Simulation summary

DFT-LDA gives LaGaOS2 in Pca21 (remark: doubtful: it includes the strain energy of another functional's geometry) a heat of formation of -2.11 eV/atom.
PET-OMat-S (machine-learned potential) gives As₂CoRu in P2₁/m a heat of formation of -0.26 eV/atom.
PET-OMat-S (machine-learned potential) gives FeMn in R3̄m a heat of formation of 0.04 eV/atom.
r2SCAN+rVV10 predicts that Cs2PbYbCl6 in Fm-3m has a heat of formation of -2.21 eV/atom.
r2SCAN+rVV10 gives C₁₂H₁₆Cu₂N₈ in Fdd2 a heat of formation of -0.01 eV/atom.
r2SCAN+rVV10 gives La₄RuSe₃ in P2/c a heat of formation of -1.74 eV/atom.
r2SCAN meta-GGA gives EuN₃Ni₃ in C2/c a heat of formation of -0.16 eV/atom.
TM predicts that Ga4SnAs2Se in I-42m has a heat of formation of -0.22 eV/atom.